Calculated properties

Q: What does HISS give for ZnGe4O9 in C2?
A: The cell volume V is 317.7 Å³ and the number of formula units Z is 2.

Task: estimate the SevenNet-l3i5 (machine-learned potential) result for RuIr4Ni in Amm2.
Answer: unit-cell volume (Z = 2) 169.0 Å³

Task: estimate the MACE-MPA-0+D3(BJ) (machine-learned potential) result for ZrMg4GeO8 in I-4.
Answer: unit cell volume (Z = 2) 369.0 Å³

Q: What does DFT-LDA give for lead zinc telluride (PbZnTe2) in P6_3mc?
A: The unit-cell volume is 260.9 Å³, the number of formula units Z is 2 and the volume per atom is 32.61 Å³.

Task: estimate the r²SCAN result for potassium magnesium beryllium arsenide (K2MgBeAs2) in Ibam.
Answer: volume of the conventional unit cell (24 atoms) 574.6 Å³

Task: estimate the HSE result for BiSc3SbTe in C2/c.
Answer: unit-cell volume 617.4 Å³ and number of atoms in the cell 24

Task: estimate the PBE+U result for silver copper chromium oxide (AgCuCr3O7) in Fmmm.
Answer: unit cell volume 1062 Å³, number of formula units Z 8 and volume per atom 11.06 Å³

Task: estimate the r²SCAN result for scandium copper oxide (Sc3CuO) in Cmcm.
Answer: unit cell volume (20 atoms) 321.0 Å³

Q: What does r²SCAN give for MgZrFe2Co2 intermetallic in Imm2?
A: The cell volume (Z = 2) is 167.9 Å³ and the volume per atom is 13.99 Å³.

Task: estimate the r²SCAN result for PtRhIn2 intermetallic in P4/mmm.
Answer: unit-cell volume 68.14 Å³, number of formula units Z 1 and volume per atom 17.03 Å³

Q: What does GGA-PBEsol give for V6Ti5Sc3NaN15 in C2?
A: The cell volume is 561.6 Å³ and the number of formula units Z is 2.

Task: estimate the r²SCAN result for titanium tantalum carbide (Ti3TaC4) in Pm-3m.
Answer: unit cell volume (Z = 1) 83.20 Å³

Q: What does r²SCAN+rVV10 give for Ba3H2Si2O6 in P-3m1?
A: The volume of the conventional unit cell (Z = 1) is 208.4 Å³.

Q: What does r²SCAN give for Th3SnC in Cmcm?
A: The conventional cell volume (20 atoms) is 525.2 Å³ and the volume per atom is 26.26 Å³.

Q: What does DFT-LDA give for Sn3SeTe2 in C2/m?
A: The unit cell volume (Z = 4) is 692.3 Å³.

Q: What does r²SCAN give for Sr2PtZn intermetallic in R3m?
A: The unit cell volume (hexagonal axes, 12 atoms) is 398.1 Å³ and the volume per atom is 33.17 Å³.

Task: estimate the N12-SX result for Rb4HIBr2 in P2/m.
Answer: conventional cell volume (Z = 1) 333.3 Å³

Q: What does PBE+U give for bismuth iron aluminum oxide (Bi4FeAl7O18) in P2?
A: The unit cell volume is 377.7 Å³ and the number of formula units Z is 1.

Q: What does GGA-PBE give for PtGeS in Pca21?
A: The unit cell volume (Z = 4) is 209.6 Å³ and the volume per atom is 17.47 Å³.

Q: What does MACE-MPA-0 (machine-learned potential) give for Sc4IrBi2 intermetallic in I4/mcm?
A: The volume of the unit cell is 691.2 Å³ and the number of formula units Z is 4.

Task: estimate the GGA-PBEsol result for CaLaGeSn in Amm2.
Answer: cell volume V 221.3 Å³ and number of atoms in the cell 8

Task: estimate the GGA-PBEsol result for KCdP in P-6m2.
Answer: cell volume V (3 atoms) 82.86 Å³

Task: estimate the Stillinger-Weber (force field) result for Hg5SSeTe3 in R3m.
Answer: volume of the conventional unit cell (hexagonal axes) 919.3 Å³, number of atoms in the cell 30 and volume per atom 30.64 Å³

Q: What does DFT-LDA give for Al2BAs3 in I-4m2?
A: The unit-cell volume (12 atoms) is 230.0 Å³ and the volume per atom is 19.17 Å³.

Task: estimate the r²SCAN result for lead tin oxide (PbSn4O9) in C2.
Answer: unit cell volume (28 atoms) 438.5 Å³

Task: estimate the HSE06+D3 result for CdBiO2I in Pnma.
Answer: conventional cell volume (20 atoms) 449.4 Å³

Q: What does rev-vdW-DF2 give for CuAsTe in P2_1/m?
A: The unit cell volume (Z = 4) is 292.6 Å³.

Q: What does r²SCAN give for USAs in P4/nmm?
A: The unit cell volume is 128.6 Å³, the number of formula units Z is 2 and the volume per atom is 21.43 Å³.

Q: What does PET-MAD-S 1.6 (machine-learned potential) give for Nb2MoTaHfC5 in Imm2?
A: The conventional cell volume is 224.7 Å³, the number of formula units Z is 2 and the volume per atom is 11.24 Å³.

Task: estimate the r²SCAN result for hafnium fluoride (Hf3F11) in P1.
Answer: conventional cell volume 360.1 Å³, number of formula units Z 2 and volume per atom 12.86 Å³

Task: estimate the r²SCAN result for LaScGa2 intermetallic in Fm-3m.
Answer: volume of the conventional unit cell 365.6 Å³ and number of formula units Z 4

Task: estimate the r²SCAN result for LaIr3In2 in P6/mmm.
Answer: unit cell volume 120.4 Å³ and number of formula units Z 1